crystal	symmetry	method	remark	result
NaSnSb	P6_3mc, no. 186	r2SCAN+rVV10	-	interband onset 1.29 eV; sunlight absorbed by an opaque piece 58 %; daylight through a 10 nm film 22 %; width of hyperbolic range 0.00 eV; mean interband ε2 from 800 to 2500 nm 0.75
Ta4N5(001) contact to NaF(100)	-	r2SCAN+rVV10 with HSE06 band edges	this method failed a lab check: a barrier's change between two metals on one substrate	electron barrier 1.08 eV; hole barrier 7.75 eV
Zn0.125Cd0.875Te/Zn0.25Cd0.4375Mg0.3125Te on Zn0.25Cd0.75Te(001)	-	HSE06 with spin–orbit coupling	-	electron barrier from the first layer into the second 0.314 eV; hole barrier from the first layer into the second 0.223 eV; computed first layer's gap 1.30 eV; computed second layer's gap 1.84 eV
Sc3Ir4Sn	R-3m	r2SCAN	-	formation energy -0.9 eV/atom
Mn2FeAlO6	P1, no. 1	r2SCAN+U	-	energy above hull 50 meV/atom; density 4.88 g/cm³
As8Te9	R-3m, no. 166	r2SCAN with spin–orbit coupling	The undoped crystal's own electrons and holes change the coefficient by 10 μV/K or more up to 10¹⁹ per cm³ at 300 K, up to 10²⁰ at 600 K and up to 10²⁰ at 900 K, and the second set's often at heavier doping and lower temperature too. Those values, of which some even have their sign reversed, hang on the overlap, and on giving electrons and holes the same relaxation time. r2SCAN can close a real gap. HSE06 gives these bands no gap	undoped Seebeck coefficient (a, 300 K) -26 μV/K
NbPd4Zn5	P4/mmm, no. 123	r2SCAN	-	absorption of a small sphere in water (400 to 700 nm) 20 μm²/μm³; absorption of a small sphere in water (700 to 1350 nm) 4.2 μm²/μm³
MgF2(101)/BaMoO4(101) heterojunction	-	r2SCAN+rVV10 with HSE06 band edges	-	valence offset (film less substrate) -1.59 eV; conduction offset (film less substrate) 2.52 eV